According to PBEsol, monoclinic In2F3 [C2/m, #12] has a cell volume (20 atoms) of 359.0 Å³. According to HSE06, tetragonal ZnMnSi [P4/nmm, #129] (remark: not the ground state; doubtful: the cell isn't fully relaxed) has a unit cell volume (Z = 2) of 94.37 Å³.